Simulation summary

Formula & Space group & Theory & Result \\
\hline
YRhAgZn & F$\bar{4}$3m, No. 216 & OFR2 & cell volume (Z = 4) 281.9 Å³ \\
NiPtTaTe$_{2}$ & Pnma, No. 62 & r²SCAN+rVV10 & cell volume 419.6 Å³; number of formula units Z 4; volume per atom 20.98 Å³ \\
InPSTe$_{3}$ & P1, No. 1 & r²SCAN & cell volume 200.7 Å³; number of formula units Z 1 \\
potassium tetrafluoropalladate(II) (K$_{2}$PdF$_{4}$) & C2/m, No. 12 & r²SCAN+rVV10 & cell volume (14 atoms) 232.7 Å³ \\
Zr$_{4}$Rh$_{4}$Sb$_{3}$As & P$\bar{4}$3m, No. 215 & PET-MAD-S 1.6 (machine-learned potential) & cell volume (12 atoms) 243.7 Å³; volume per atom 20.31 Å³ \\
ZrGe$_{3}$O$_{8}$ & Cm, No. 8 & GGA-PBE & cell volume (24 atoms) 292.9 Å³; volume per atom 12.21 Å³ \\
yttrium oxide fluoride (YOF) & P2$_{1}$/c, No. 14 & r²SCAN+SOC & cell volume 170.1 Å³; number of atoms in the cell 12 \\
SrSnP & P4/nmm, No. 129 & r²SCAN & cell volume (Z = 2) 172.2 Å³ \\
La2Rh4NiAs3 & P-4m2 & MACE-MPA-0 (machine-learned potential) & cell volume 182.3 Å³; number of atoms in the cell 10 \\
MnCrIr$_{6}$ & P$\bar{6}$m2, No. 187 & GGA-PBEsol & cell volume 106.9 Å³; number of formula units Z 1 \\
ordered InP$_{0.25}$As$_{0.75}$ & R3m, No. 160 & MACE-MPA-0 (machine-learned potential) & cell volume (hexagonal axes) 693.6 Å³; number of atoms in the cell 24; volume per atom 28.90 Å³ \\
K$_{2}$HgNpS$_{4}$ & P2/m, No. 10 & r²SCAN+rVV10 & cell volume 205.0 Å³; number of atoms in the cell 8; volume per atom 25.62 Å³ \\
Ta$_{2}$Au$_{2}$In & I4/mmm, No. 139 & GGA-PBEsol & cell volume 183.9 Å³; number of atoms in the cell 10 \\
potassium auride oxide (K$_{3}$AuO) & Cmcm, No. 63 & r²SCAN & cell volume (20 atoms) 563.4 Å³ \\
BaAgZn$_{2}$Pb & Imm2, No. 44 & PET-MAD-S 1.6 (machine-learned potential) & cell volume (10 atoms) 254.4 Å³ \\
defect chalcopyrite mercury gallium sulfide & - & HSEsol & cell volume (14 atoms) 310.1 Å³ \\
Mg$_{3}$MoO$_{6}$ & R3, No. 146 & r²SCAN & cell volume (hexagonal axes) 314.1 Å³; number of formula units Z 3 \\
Ru$_{2}$Si & P$\bar{6}$2m, No. 189 & rMS-RPBEl & cell volume 120.4 Å³; number of formula units Z 3; volume per atom 13.38 Å³ \\
wurtzstannite Cu$_{2}$MnGeS$_{4}$ & - & HSE & cell volume (16 atoms) 312.2 Å³; volume per atom 19.51 Å³ \\
wurtzite AlP & P63mc & PET-OMat-S+D3(BJ) (machine-learned potential) & cell volume (4 atoms) 81.06 Å³; volume per atom 20.27 Å³ \\
Ti$_{5}$WIn$_{2}$ & I4/mmm, No. 139 & PET-OMat-S (machine-learned potential) & cell volume (16 atoms) 287.7 Å³ \\
BaCdOS & P6$_{3}$mc, No. 186 & GGA-PBEsol & cell volume 185.2 Å³; number of formula units Z 2 \\
Na$_{5}$Fe$_{2}$Au$_{3}$O$_{10}$ & C2/m, No. 12 & r²SCAN+U & cell volume (40 atoms) 528.8 Å³; volume per atom 13.22 Å³ \\
Y$_{2}$Mo$_{4}$O$_{15}$ & P2$_{1}$/c, No. 14 & MS2 & cell volume (42 atoms) 670.3 Å³ \\